| Crystal | Symmetry | Theory | Result |
|---|---|---|---|
| Al4 Ba3 Zn2 | P$\bar{6}$m2, hexagonal | r2SCAN | number of electrons in occupied 5p states per Ba atom 6.0; centre of gravity of the occupied Ba 5p states with respect to the Fermi energy -13.78 eV; number of electrons in occupied 3d states per Zn atom 10; centre of gravity of the occupied Zn 3d states with respect to the Fermi energy -7.20 eV; number of electrons in occupied 3p states per Al atom 2.8; centre of gravity of the occupied Al 3p states with respect to the Fermi energy -1.65 eV |
| germanium (110) with an antimony overlayer | - | r2SCAN | γ$_{int}$ 0.44 J/m^2 |